Simulation summary

Sr5Te2S3 (space group R-3m) was studied in HSE06, where its calculated bandgap equals 2.20 eV.
rhombohedral BrCa4IN2 (space group R-3m, No. 166) was studied in HSE06, where its calculated bandgap equals 3.43 eV.
Within HSE06, K3USb2Se6 (space group C2/m) is found to have a calculated bandgap of 1.09 eV.
Within HSE06, monoclinic AuNaS2 (space group C2/m, No. 12) (same cell size and shape as NaAuSe2) (remark: doubtful) is found to have a calculated bandgap of 0.28 eV.
Within HSE06, monoclinic Ga3Ru7 (space group C2/m, No. 12) is found to have a calculated bandgap of 0.00 eV.
orthorhombic Ca2MnN4Tc (space group Pmmn, No. 59) was studied in HSE06, where its calculated bandgap equals 0.93 eV.
monoclinic CuMgMn3O8 (space group C2/m, No. 12) was studied in HSE06, where its calculated bandgap equals 3.06 eV.
Within HSE06, a thin film exposing the (111) face of Pd3V (approx. thickness 11 Å, Zn instead of the outermost Pd) is found to have a calculated bandgap of 0.00 eV.